| Compound | Symmetry | Functional | Remark | Result |
|---|---|---|---|---|
| B₂NiZr | Pnma | r²SCAN | - | cell volume V (16 atoms) 166.9 Å³; volume per atom 10.43 Å³ |
| Cu₂I₄Zn | P4̄2m | GFN1-xTB (tight binding) | - | cell volume V (Z = 1) 229.6 Å³ |
| LaPd2Ge2 | I4/mmm | PET-OMat-S (machine-learned potential) | - | cell volume V 198.6 Å³; number of atoms in the cell 10 |
| AgBiTe | C2/c | PBEsol | - | cell volume V 666.8 Å³; number of atoms in the cell 24 |
| Ag2CuAl | P4/mmm | HISS | doubtful: it relaxed to a cell whose proportions differ from the given one's by over 8% | cell volume V 61.68 Å³; number of atoms in the cell 4; volume per atom 15.42 Å³ |
| Lu2O2Se | P-3m1 | SevenNet-l3i5 (machine-learned potential) | - | cell volume V (5 atoms) 81.49 Å³ |
| Cd2Nb2O6F | Fd-3m | r²SCAN | - | cell volume V (Z = 8) 1149 Å³ |
| CdTe₂Zn | R3m | LDA | - | cell volume V (hexagonal axes) 359.5 Å³; number of formula units Z 3 |